Within r2SCAN+U, tetragonal CrO6SnV (P4_2nm, no. 102) is found to have an antiferromagnetic transition temperature of 27 K, a mean-field estimate of the ordering temperature of 35 K, a Weiss constant θ of 23 K, a spin-wave bandwidth of 8.6 meV and a maximum magnon propagation speed of 1.2 km/s.
tetragonal CrGaIrO6 (P4_2nm, no. 102) was studied in r2SCAN+U, where its elastic modulus c11 equals 293 GPa, its elastic modulus c12 equals 214 GPa, its elastic modulus c13 equals 161 GPa, its elastic modulus c33 equals 462 GPa, its elastic modulus c44 equals 120 GPa and its elastic modulus c66 equals 204 GPa.
cubic indium monotelluride (Fm-3m, no. 225) was studied in r2SCAN meta-GGA (remark: without LO-TO splitting), where its top zone-centre optical mode equals 82 cm-1.
Within r2SCAN with HSE06 band edges, the S self-interstitial in tetragonal BeCdS2 (I-42d, no. 122) is found to have a (+2/+1) charge transition level above the VBM of 0.30 eV, a (+2/+1) charge transition level below the CBM of 3.22 eV, a (+1/0) charge transition level above the VBM of 0.74 eV, a (+1/0) charge transition level below the CBM of 2.79 eV, a (0/−2) charge transition level above the VBM of 3.18 eV and a (0/−2) charge transition level below the CBM of 0.34 eV.
As on P's site in Au3SnP7 (P21/m) (site 2e at 0.26 0.25 0.71, in the growth that favours it most) was studied in r2SCAN with HSE06 band edges, where its defect formation energy at mid-gap equals 0.14 eV.
trigonal LuO9Sc2Y3 (P3m1, no. 156) was studied in HLE17, where its hole eff. mass (directional harmonic avg.) equals 1.288 mₑ.
Mg2NiWO6 (R3) (at 300 K) was studied in r2SCAN+U, where its frequency ω at which the normalized cumulative κL of 100 nm grains reaches 50% equals 84 cm-1 and its frequency ω at which the normalized cumulative κL of 100 nm grains reaches 90% equals 201 cm-1.
Y3Ni8Ir (R-3m) was studied in r2SCAN meta-GGA, where its N(EF) equals 0.75 per eV per atom.
Within r2SCAN meta-GGA, cubic AuMgScZn (F-43m, no. 216) is found to have a L* value of 72, a CIELAB red-green coordinate a* of 10, a yellowness (b*) of 10 and a CIELAB chroma C* of 14.
Ba3Pd7Cu2 (R-3m) was studied in r2SCAN meta-GGA (remark: metallic, and in good metals electrons carry most of the heat), where its ratio of bulk modulus to shear modulus equals 2.77, its longitudinal speed of sound equals 3.86 km/s, its shear sound velocity equals 1.91 km/s, its vm equals 2.14 km/s, its θD equals 235 K and its minimum lattice thermal conductivity equals 0.58 W/(m K).
Within r2SCAN with HSE06 band edges, H in an interstitial position in spinel zinc rhodium oxide (optimal growth conditions for forming the defect) is found to have a formation energy in the +1 charge state with the Fermi level at the valence band maximum of 0.55 eV, a formation energy in the 0 charge state with the Fermi level at the valence band maximum of 2.48 eV and a formation energy in the -1 charge state with the Fermi level at the valence band maximum of 4.62 eV.
Within a hydrogen-like model (on r2SCAN's band mass), a Li atom occupying a Zn lattice site in cubic SSe7Zn8 (F-43m, no. 216) (remark: a hydrogen-like estimate) is found to have an acceptor ionisation energy (EA − EV) of 0.12 eV and a deepest defect energy level (above the VBM or below the CBM, whichever is closer) of 0.12 eV.
Within PBEsol+DMFT at 600 K, paramagnetic, ε-Ti2N (P42/mnm) is found to have a correlation-induced mass enhancement calculated with DMFT of 1.18, a linear specific-heat coefficient γ (DMFT, per f.u.) of 4.3 mJ/(mol K²), a DMFT local moment μ_loc (instantaneous) of 1.561 Bohr magnetons, a local magnetic moment at long times in dynamical mean-field theory of 0.06 Bohr magnetons and a paramagnetic DMFT band gap of 0.0 eV.
Within r2SCAN with spin–orbit coupling, PbLu2F8 (C2/m) is found to have an energy separation of the spin-split valence bands of 0.00 meV, a linear-in-k valence-band spin-splitting parameter of 0.00 eV Å, a spin splitting ΔCB of 0.00 meV and a spin-splitting parameter α of the conduction band of 0.00 eV Å.
Within PET-OMat-S (machine-learned potential), AgNaCu2Se2 (P-3m1) is found to have a lowest zone-center optical phonon frequency (negative if imaginary) of 44.29 cm-1.
Within r2SCAN+rVV10, monoclinic C14H6Cl2F4N6 (P2_1/c, no. 14) is found to have a mean C Bader volume of 8.5 Å³, a mean H Bader volume of 4.3 Å³, a mean N Bader volume of 13.7 Å³, a mean Cl Bader volume of 29.2 Å³ and a mean F Bader volume of 15.0 Å³.
Within r2SCAN meta-GGA, orthorhombic CTiV (Pnma, no. 62) is found to have a resistivity–mean free path product along the worst axis of 30.0 ×10⁻¹⁶ Ω m².
Within r2SCAN+rVV10, K2CdPo2 (Ibam) is found to have a mean K Bader volume of 24.4 Å³, a mean Cd Bader volume of 23.4 Å³ and a mean Po Bader volume of 63.4 Å³.
Within r2SCAN+rVV10, FeAs2(010) with a Ta5Si3(110) overlayer is found to have a shortest nearest-neighbour distance across the interface of 2.43 Å and a dipole-induced potential shift at the interface of -0.83 eV.
tetragonal Ga3La2Pt4Y (P-4m2, no. 115) was studied in r2SCAN meta-GGA, where its Drude plasma energy ħΩ_p equals 3.86 eV, its vF,rms equals 4.62 ×10⁵ m/s, its bulk resistivity × electron mean free path equals 15.9 ×10⁻¹⁶ Ω m², its minimum plasma frequency equals 2.35 eV, its maximum Drude plasma frequency equals 4.42 eV and its electrical resistivity times electron mean free path (ρ·λ) for transport along the best axis equals 11.9 ×10⁻¹⁶ Ω m².
trigonal F6SrZn2 (P-31m, no. 162) (+2% [1-100] uniaxial strain) was studied in r2SCAN meta-GGA, where its a-axis length equals 5.377 Å, its unit-cell edge length c equals 5.174 Å, its crystal density equals 4.324 g/cm^3, its ⟨dNN⟩ equals 2.071 Å, its distance from fluorine to the closest atom in its first coordination shell equals 2.020 Å and its longest F–X distance (X = first-shell neighbor) equals 2.039 Å.
Within r2SCAN with HSE06 band edges, the Li self-interstitial in tetragonal Li8N2Te (I4_1md, no. 109) (optimal growth conditions for forming the defect) is found to have a formation energy in the +1 charge state with the Fermi level at the valence band maximum of -0.81 eV and a formation energy in the 0 charge state with the Fermi level at the valence band maximum of 2.40 eV.
Within r2SCAN meta-GGA, glassy Se-As-In (20 at.% As and 18 at.% In, balance Se) (remark: a learned potential made the glass) is found to have a static dielectric constant of 18.445.
Within HSE06 hybrid DFT, KAlO2 (P63/mmc) is found to have a calculated direct gap Eg,dir of 6.399 eV.